First-principles data

crystal	symmetry	case	method	longest distance from La to its first shell of neighbours [Å]	mean transverse strain [%]
LaNiO4	P-1, no. 2	under uniaxial strain of -1% in the [001] direction	DFT-PBEsol	2.552	0.377